{"compound": "Al2RhSe5", "space_group": "R-3m", "method": "r²SCAN+rVV10", "net magnetic moment [μB/formula unit]": 0.00}
{"compound": "orthorhombic Mg₁₄MnGa", "space_group": "Amm2", "method": "r2SCAN", "net magnetic moment [μB/formula unit]": 3.99}
{"compound": "tetragonal Li₄CdZnS₄", "space_group": "P4̄2m", "method": "r²SCANh", "net magnetic moment [μB/formula unit]": 0.00}
{"compound": "orthorhombic CaYAlSi", "space_group": "Amm2", "method": "PBEsol", "net magnetic moment [μB/formula unit]": 0.00}
{"compound": "trigonal AlGe₂Se", "space_group": "P3̄m1", "method": "optB86b-vdW", "net magnetic moment [μB/formula unit]": 0.00}
{"compound": "hexagonal CsCd₅Tl₄", "space_group": "P6mm", "method": "LDA", "net magnetic moment [μB/formula unit]": 0.00}
{"compound": "Na5Li5Sb2", "space_group": "P-3m1", "method": "r2SCAN", "net magnetic moment [μB/formula unit]": 0.00}
{"compound": "rhombohedral MgSiN₂", "space_group": "R3̄m", "method": "r2SCAN", "net magnetic moment [μB/formula unit]": 0.00}
{"compound": "tetragonal TcIr₈", "space_group": "I4/mmm", "method": "r²SCAN+rVV10", "net magnetic moment [μB/formula unit]": 0.00}
{"compound": "tetragonal SnSi₂S₅", "space_group": "P4₁2₁2", "method": "r²SCAN+rVV10", "net magnetic moment [μB/formula unit]": 0.00}
{"compound": "tetragonal UBi₂", "space_group": "P4/nmm", "method": "HSE06", "remark": "not the ground state", "net magnetic moment [μB/formula unit]": 2.09}
{"compound": "tetragonal UCr₄C₄", "space_group": "I4/m", "method": "PBEsol", "net magnetic moment [μB/formula unit]": 0.00}
{"compound": "NiPtZn2", "space_group": "P4/mmm", "method": "r2SCAN", "net magnetic moment [μB/formula unit]": 0.00}
{"compound": "cubic MnPd₂Li", "space_group": "Fm3̄m", "method": "PBEsol", "net magnetic moment [μB/formula unit]": 4.4}
{"compound": "GdPdSi3", "space_group": "P2/m", "method": "PBE+U", "net magnetic moment [μB/formula unit]": 0.00}
{"compound": "triclinic BiHg₂BeF₇", "space_group": "P1", "method": "HSE06", "net magnetic moment [μB/formula unit]": 0.00}
{"compound": "tetragonal NaBaAgVSe₄", "space_group": "I4̄", "method": "PBEsol+SOC", "remark": "another spin order may be lower", "net magnetic moment [μB/formula unit]": 1.00}
{"compound": "trigonal KBaTa₂S₆", "space_group": "P3̄m1", "method": "PBEsol", "net magnetic moment [μB/formula unit]": 0.00}
{"compound": "tetragonal Fe₂CuPt", "space_group": "P4/mmm", "method": "r2SCAN", "net magnetic moment [μB/formula unit]": 6.44}
{"compound": "trigonal MnZnSe₂", "space_group": "P3̄m1", "method": "HSE06", "remark": "another spin order may be lower", "net magnetic moment [μB/formula unit]": 5.00}
{"compound": "tetragonal MoMnNi₂", "space_group": "I4/mmm", "method": "r2SCAN", "net magnetic moment [μB/formula unit]": 0.00}
{"compound": "orthorhombic Cu₂P₃O₉", "space_group": "Cmcm", "method": "r2SCAN", "net magnetic moment [μB/formula unit]": 1.00}
{"compound": "rhombohedral MnFe₃Ni", "space_group": "R3m", "method": "r2SCAN", "remark": "another spin order may be lower", "net magnetic moment [μB/formula unit]": 12.68}
{"compound": "MnCo5", "space_group": "P-62m", "method": "HSE06", "remark": "doubtful: it relaxed to a cell whose proportions differ from the given one's by over 8%", "net magnetic moment [μB/formula unit]": 14.05}
{"compound": "Li4GaOsO6", "space_group": "C2", "method": "r2SCAN", "net magnetic moment [μB/formula unit]": 0.00}
{"compound": "trigonal Ba₅Ag₆C₃₂", "space_group": "P3̄m1", "method": "r²SCAN+rVV10", "net magnetic moment [μB/formula unit]": 0.00}
{"compound": "monoclinic Ca₂MnN₃", "space_group": "C2/c", "method": "r2SCAN", "net magnetic moment [μB/formula unit]": 0.00}
{"compound": "hexagonal KAgTe", "space_group": "P6̄m2", "method": "r²SCAN+rVV10", "net magnetic moment [μB/formula unit]": 0.00}
{"compound": "monoclinic MgGa(BO₃)(CO₃)", "space_group": "P2/c", "method": "r²SCAN+rVV10", "net magnetic moment [μB/formula unit]": 0.00}
{"compound": "orthorhombic Ti₃Tc", "space_group": "Immm", "method": "r2SCAN", "net magnetic moment [μB/formula unit]": 0.00}
{"compound": "NaCrSe2", "space_group": "R-3m", "method": "PBE", "net magnetic moment [μB/formula unit]": 3.0}
{"compound": "tetragonal ScFeGa₅", "space_group": "P4/mmm", "method": "r2SCAN", "net magnetic moment [μB/formula unit]": 0.00}